{"compound": "MgTi3Ru4", "space_group": "R-3m", "system": "+2% biaxial strain in the (0001) plane", "method": "HSE06 hybrid DFT", "density of electronic states g(E) within roughly 0.2 eV on either side of the Fermi level [states/eV per atom]": 0.367, "total energy per atom referenced to zero strain [meV atom⁻¹]": 11.42, "average in-plane stress (tensile positive) [GPa]": 6.556}
{"compound": "V2Pb", "space_group": "#139", "system": "using the V2Sn cell parameters", "method": "r2SCAN meta-GGA", "density of electronic states g(E) within roughly 0.2 eV on either side of the Fermi level [states/eV per atom]": 0.605, "average electron speed at the Fermi level [10⁵ m/s]": 3.089}
{"compound": "ZrCuSn", "space_group": "P-6m2", "system": "(11-20) surface, 4.4 Å film", "method": "r2SCAN meta-GGA", "density of electronic states g(E) within roughly 0.2 eV on either side of the Fermi level [states/eV per atom]": 0.718}
{"compound": "SrPtF", "space_group": "#166", "system": "using the BaPtF cell parameters", "method": "r2SCAN meta-GGA", "density of electronic states g(E) within roughly 0.2 eV on either side of the Fermi level [states/eV per atom]": 0.379}
{"compound": "V2CuSi", "space_group": "Ama2", "system": "on the lattice of V2CuGa", "method": "GGA-PBEsol", "remark": "doubtful", "density of electronic states g(E) within roughly 0.2 eV on either side of the Fermi level [states/eV per atom]": 0.888}
{"compound": "TiTaZn4", "space_group": "#123", "method": "rev-vdW-DF2", "density of electronic states g(E) within roughly 0.2 eV on either side of the Fermi level [states/eV per atom]": 0.482}
{"compound": "TaFeIrNi", "space_group": "#47", "method": "HSE06 hybrid DFT", "density of electronic states g(E) within roughly 0.2 eV on either side of the Fermi level [states/eV per atom]": 0.288, "spin polarization near the Fermi level [%]": -40.50, "maximum spin magnetic moment on a single atom [Bohr magnetons]": 2.783}
{"compound": "CoNi2Al4", "space_group": "#166", "method": "r2SCAN+rVV10", "density of electronic states g(E) within roughly 0.2 eV on either side of the Fermi level [states/eV per atom]": 0.216}
{"compound": "ScCrAs2", "space_group": "R-3m", "system": "(11-20) surface, 5.6 Å film", "method": "HSE06 hybrid DFT", "density of electronic states g(E) within roughly 0.2 eV on either side of the Fermi level [states/eV per atom]": 0.278, "spin polarization near the Fermi level [%]": 66.71, "maximum spin magnetic moment on a single atom [Bohr magnetons]": 3.594}
{"compound": "Ir2PtNi", "space_group": "I-4m2", "method": "HSE06 hybrid DFT", "density of electronic states g(E) within roughly 0.2 eV on either side of the Fermi level [states/eV per atom]": 0.847, "average electron speed at the Fermi level [10⁵ m/s]": 4.499}
{"compound": "YRhAu2", "space_group": "P4/mmm", "method": "TM", "density of electronic states g(E) within roughly 0.2 eV on either side of the Fermi level [states/eV per atom]": 0.144}
{"compound": "niobium(II) sulfide", "space_group": "#187", "system": "(10-10) plane strained biaxially by +2%, remaining dimensions unchanged", "method": "WC+SOC", "density of electronic states g(E) within roughly 0.2 eV on either side of the Fermi level [states/eV per atom]": 0.681, "average electron speed at the Fermi level [10⁵ m/s]": 5.331}